formula; space group; system; method; remark; mean electron effective mass [electron masses]
CuRhSe2; R-3m; -; r2SCAN meta-GGA; -; 0.30
Mg6Te5Se; No. 12; sheared by +1.2% between the [001] and [010] axes; revTPSS; doubtful; 0.23
NaCaP; No. 216; -; optB88-vdW; -; 0.69
BaSrCa3O5; No. 8; -; r2SCAN+D3(BJ); -; 0.56
Li9BiSb2; No. 71; +1.5% (001) biaxial strain, out-of-plane dimension fixed; DFT-LDA; doubtful; 0.37
NaHAt; No. 2; -; r2SCAN+rVV10; -; 0.55
TlPbVCl6; No. 149; -; r2SCAN+U+rVV10; -; 7.00
Li2ReBr6; No. 162; -; r2SCAN meta-GGA; "not the ground state; doubtful"; 2.30
RbGeVI6; No. 149; -; r2SCAN+U+rVV10; -; 10.00
C12H18BaN8O10; No. 5; -; r2SCAN+rVV10; -; 7.70
SrCaNBr; No. 166; -; AM05; -; 0.56
CsNa2CuCl4; No. 63; -; r2SCAN+rVV10; -; 0.42